Calculated properties

Sc3CSe2 in Immm by DFT (r2SCAN) → principal component of the electric field gradient at the carbon site 1.82 ×10²¹ V/m², ηQ(C) 0.05, principal component of the electric field gradient at the selenium site 5.10 ×10²¹ V/m², ηQ(Se) 0.00
CaBaP2Te3Se3 in P1 by HSE06+D3 → ρ 4.635 g/cm³, mean NN distance 2.452 Å, lattice parameter along the a axis 7.026 Å, b 7.346 Å, unit cell dimension c 7.655 Å, average nearest-neighbor distance at the 6-coordinate Ba site 3.439 Å
MgTiTa in P4/nmm by EAM (force field) → atomic volume 20 Å³/atom
Ca2Ga3Sn in Cm by DFT (r2SCAN) → 4s orbital population per Ga atom (occupied states) 1.2, centroid of the occupied Ga 4s PDOS (EF = 0) -6.49 eV, 4p orbital population per Ga atom (occupied states) 2.5, centroid of the occupied Ga 4p PDOS (EF = 0) -3.04 eV, 5s orbital population per Sn atom (occupied states) 1.4, centroid of the occupied Sn 5s PDOS (EF = 0) -7.60 eV
half-Heusler ThNiSn, mobile holes (h⁺) by HSE06 + SOC → Seebeck coefficient α for a doping density of 1e+18/cm³ at 900 K -25 uV/K, Seebeck coefficient α for a doping density of 1e+19/cm³ at 900 K 5 uV/K, Seebeck coefficient α for a doping density of 1e+20/cm³ at 900 K 161 uV/K, Seebeck coefficient α for a doping density of 1e+21/cm³ at 900 K 116 uV/K
BiRuO4 in Pc, at 600 K by DFT (r2SCAN) → median phonon mean free path for heat conduction 2.5 nm, median vg of heat-carrying phonons 2.1 km/s, median phonon scattering time for heat-carrying modes 1.6 ps
BaTi2F10 in C2/c by DFT (r2SCAN) → bulk modulus K 52 GPa
Pt3Sn2Ge2 in C2/m, 119Sn Mössbauer spectrum by DFT (r2SCAN) → Sn Mössbauer shift δ (w.r.t. CaSnO3 or SnO2) 2.09 mm/s, quadrupole splitting (QS) at the Sn site 0.40 mm/s, principal component of the electric field gradient at the tin site -4.86 ×10²¹ V/m², ηQ(Sn) 0.00
Pt2AgGa in P4/mmm by DFT (r2SCAN) → minimum Pt–Ga interatomic distance 2.60 Å, minimum Ag–Ag interatomic distance 2.89 Å
CsMgScSe3 in P21/m by hybrid DFT (HSE06) → theoretical electronic band gap 2.8 eV
KPuH2Br8 in P-1 by r2SCAN+rVV10 → E_f -1.0 eV per atom
MoSeCl3 in C2/c by r2SCAN+U+rVV10 → bulk modulus K 18 GPa
Sc2CuAu in P4/mmm by DFT (r2SCAN) → ρ × λ (worst axis) 10.8 ×10⁻¹⁶ Ω m²
chalcopyrite CuBS2, V_B defect by hybrid DFT (HSE06) → (0/+) donor level above the valence band 0.48 eV, donor ionization energy (0/+) 2.28 eV
Ba2LaAu6 in P6/mmm by DFT (r2SCAN) → ρ × λ (worst axis) 32.4 ×10⁻¹⁶ Ω m²
Ni4PtGa3 in Pmma by DFT (r2SCAN) → theoretical band gap including spin-orbit coupling 0.00 eV